With rVV10, we obtain for K2NaAgO2 (space group P-4m2) a conventional cell volume of 104.2 Å³ and a number of atoms in the cell of 6.